Formula  Symmetry  System  Method  Remark  Result
Ag4ScY  P4/mmm, tetragonal  -  r2SCAN meta-GGA  -  ρ × λ (worst axis) 21.2 ×10⁻¹⁶ Ω m²
Ba3SrRh2O9  P-3m1  -  r2SCAN meta-GGA  -  μ_Rh 0.91 μB
Nb2Se9  P-1, triclinic  n-type conduction  r2SCAN + SOC  The undoped crystal's own electrons and holes change the coefficient by 10 μV/K or more up to 10¹⁹ per cm³ at 900 K, and the second set's often at heavier doping and lower temperature too. Those values hang on the gap, and on giving electrons and holes the same relaxation time. r2SCAN usually makes a gap too narrow. HSE06 gives these bands a gap of 1.48 eV  maximum power factor divided by relaxation time at 300 K 13 ×10¹⁰ W/(m K² s); maximum power factor divided by relaxation time at 600 K 23 ×10¹⁰ W/(m K² s); maximum power factor divided by relaxation time at 900 K 27 ×10¹⁰ W/(m K² s)
NbZrBa2O6  Fm-3m, cubic  -  BEEF-vdW  -  volume per atom 14.7 Å³/atom